Crystal & Symmetry & Method & Result \\
\hline
protactinium nickel silicide (Pa$_3$Ni$_4$Si$_4$) & #71 & r2SCAN, with independent particles & thin-film extinction coefficient (k) at λ = 193 nm 2.18; n (film, λ = 193 nm) 2.22; absorber thickness for OD = 3 at λ = 193 nm 48 nm \\
intermetallic Ca$_2$Cu$_2$Ga & #71 & r2SCAN, with independent particles & thin-film extinction coefficient (k) at λ = 193 nm 1.37; n (film, λ = 193 nm) 0.99 \\
iron cobalt germanide (Fe$_5$Co$_4$Ge) & #12 & r2SCAN, with independent particles & thin-film extinction coefficient (k) at λ = 193 nm 1.66; n (film, λ = 193 nm) 1.58 \\
chalcopyrite ZnSiSb$_2$ & - & r2SCAN+rVV10 with the gap of HSE06, with independent particles & thin-film extinction coefficient (k) at λ = 193 nm 2.56; n (film, λ = 193 nm) 1.16 \\